First-principles data

NaYRuH6 in F-43m, cubic, Ru vacancy | r²SCAN with HSE06 band edges | (0/2+) level relative to the valence band maximum: 2.18 eV | (0/2+) level's depth below the conduction band minimum: 1.77 eV | (2−/0) level relative to the valence band maximum: 2.81 eV | (2−/0) level's depth below the conduction band minimum: 1.13 eV
Cu2HfTe2Se in C2/m, monoclinic, Te vacancy, 4i site at (0.42, 0, 0.63) | r²SCAN with HSE06 band edges | (0/2+) level relative to the valence band maximum: 0.15 eV | (0/2+) level's depth below the conduction band minimum: 0.74 eV
RbKS in Pnma, orthorhombic, Ba incorporated on the K sublattice | DD-RSH-CAM | (0/+) level relative to the valence band maximum: 4.65 eV | (0/+) level's depth below the conduction band minimum: 0.07 eV
magnesium germanium nitride (MgGeN2) in I-42d, tetragonal, N vacancy | r²SCAN with HSE06 band edges | (2+/3+) level relative to the valence band maximum: 0.28 eV | (2+/3+) level's depth below the conduction band minimum: 3.68 eV | (+/2+) level relative to the valence band maximum: 0.43 eV | (+/2+) level's depth below the conduction band minimum: 3.53 eV | (0/+) level relative to the valence band maximum: 2.71 eV | (0/+) level's depth below the conduction band minimum: 1.25 eV
C18H12Lu2O14 in P-1, C vacancy, site 2i at 0.13 0.45 0.08 | r²SCAN+rVV10 with HSE06 band edges (remark: further charges may be stable) | (0/+) level relative to the valence band maximum: 0.46 eV | (0/+) level's depth below the conduction band minimum: 3.87 eV | (−/0) level relative to the valence band maximum: 4.12 eV | (−/0) level's depth below the conduction band minimum: 0.20 eV
LiBa2ReN4 in P2_1/m, monoclinic, Mg incorporated on the Li sublattice | HSE06 | (0/+) level relative to the valence band maximum: 2.77 eV | (0/+) level's depth below the conduction band minimum: 0.05 eV
Ga7BN8 in Cm, Ga vacancy, site 4b at 0.34 0.24 0.17 | HSE06 | (+/2+) level relative to the valence band maximum: 0.75 eV | (+/2+) level's depth below the conduction band minimum: 2.67 eV | (0/+) level relative to the valence band maximum: 1.64 eV | (0/+) level's depth below the conduction band minimum: 1.78 eV | (2−/0) level relative to the valence band maximum: 2.07 eV | (2−/0) level's depth below the conduction band minimum: 1.35 eV
alpha-quartz silica, C incorporated on the Si sublattice next to Ga incorporated on the Si sublattice | PBE0 (remark: the host may rearrange around C_Si–Ga_Si(+1)) | (0/+) level relative to the valence band maximum: 0.84 eV
Ba2VN3 in Cmce, orthorhombic, Si incorporated on the vanadium sublattice | r²SCAN with HSE06 band edges (remark: further charges may be stable) | (−/0) level relative to the valence band maximum: 0.67 eV | (−/0) level's depth below the conduction band minimum: 1.73 eV
LiTlS in P4/nmm, tetragonal, Tl on the S site | r²SCAN+rVV10 with HSE06 band edges (remark: further charges may be stable) | (2+/3+) level relative to the valence band maximum: 0.93 eV | (2+/3+) level's depth below the conduction band minimum: 0.58 eV | (+/2+) level relative to the valence band maximum: 1.14 eV | (+/2+) level's depth below the conduction band minimum: 0.36 eV | (−/+) level relative to the valence band maximum: 1.50 eV | (−/+) level's depth below the conduction band minimum: 0.01 eV
spinel MgSc2Se4 in Fd-3m, Al on Mg's site | r²SCAN with HSE06 band edges | (0/+) level relative to the valence band maximum: 2.00 eV | (0/+) level's depth below the conduction band minimum: 0.03 eV
B3 zinc oxide, S incorporated on the O sublattice | DD-RSH-CAM | (0/2+) level relative to the valence band maximum: 0.94 eV | (0/2+) level's depth below the conduction band minimum: 2.78 eV
ZnMo2O7 in P21, Nb on Mo's site, site 2a at 0.39 0.62 0.34 | r²SCAN with HSE06 band edges (remark: further charges may be stable) | (−/+) level relative to the valence band maximum: 1.77 eV | (−/+) level's depth below the conduction band minimum: 3.08 eV
Ba2ZnO3 in C2/c, Cr on Zn's site | r²SCAN with HSE06 band edges | (0/+) level relative to the valence band maximum: 3.11 eV | (0/+) level's depth below the conduction band minimum: 1.30 eV | (−/0) level relative to the valence band maximum: 3.68 eV | (−/0) level's depth below the conduction band minimum: 0.72 eV | (2−/−) level relative to the valence band maximum: 4.12 eV | (2−/−) level's depth below the conduction band minimum: 0.29 eV
beta-gallium oxide in C2/m, monoclinic, N incorporated on the O sublattice next to N incorporated on the O sublattice | PBE0 | (2+/3+) level relative to the valence band maximum: 1.94 eV | (0/2+) level relative to the valence band maximum: 2.26 eV | (2−/0) level relative to the valence band maximum: 4.05 eV
HZO (HfZrO4) in Pc, monoclinic, Ga incorporated on the Hf sublattice next to Ga incorporated on the Hf sublattice, ordered alloy phase | r2SCAN (remark: some electrons of Ga_Hf–Ga_Hf(-4) may be the host's own) | (4−/2−) level relative to the valence band maximum: 4.47 eV